Compound  Symmetry  Case  Functional  Remark  Result
CdI2-type SnSe2  -  self-trapped electron  r2SCAN+rVV10  no self-trapped carrier was found  self-trapping energy E_ST 0.00 eV
Al2Ca3N4  No. 15  self-trapped hole  DFT (r2SCAN)  -  self-trapping energy E_ST 0.15 eV; height of the level above the top of the valence band 0.74 eV; energy cost of the lattice distortion 0.59 eV
VAlO4  No. 2  self-trapped electron  DFT (r2SCAN)  -  self-trapping energy E_ST 0.90 eV; level position below the CBM 1.86 eV; energy cost of the lattice distortion 0.96 eV; activation energy for hopping 0.36 eV
Nb2Li8O9  No. 2  self-trapped hole  DFT (r2SCAN)  -  self-trapping energy E_ST 0.84 eV; height of the level above the top of the valence band 2.40 eV; energy cost of the lattice distortion 1.56 eV
AlLi3N2  No. 206  self-trapped hole  DFT (r2SCAN)  -  self-trapping energy E_ST 0.14 eV; height of the level above the top of the valence band 0.96 eV; energy cost of the lattice distortion 0.82 eV
Ag2InGaTe4  I-4  self-trapped hole  r2SCAN+rVV10  no self-trapped carrier was found  self-trapping energy E_ST 0.00 eV
MgCu2GeTe4  No. 121  self-trapped electron  r2SCAN+rVV10  no self-trapped carrier was found  self-trapping energy E_ST 0.00 eV
CuLa3GeSe7  No. 173  self-trapped electron  r2SCAN+rVV10  no self-trapped carrier was found  self-trapping energy E_ST 0.00 eV
Al14Ca11O32  No. 5  self-trapped hole  DFT (r2SCAN)  -  self-trapping energy E_ST 1.25 eV; height of the level above the top of the valence band 2.54 eV; energy cost of the lattice distortion 1.29 eV
MgCu2SiS4  No. 121  self-trapped electron  DFT (r2SCAN)  no self-trapped carrier was found  self-trapping energy E_ST 0.00 eV
HfS3  No. 11  self-trapped hole  r2SCAN+rVV10  no self-trapped carrier was found  self-trapping energy E_ST 0.00 eV
Zr(PO4)F  C2/c  self-trapped electron  DFT (r2SCAN)  -  self-trapping energy E_ST 0.76 eV; level position below the CBM 1.91 eV; energy cost of the lattice distortion 1.15 eV; activation energy for hopping 0.26 eV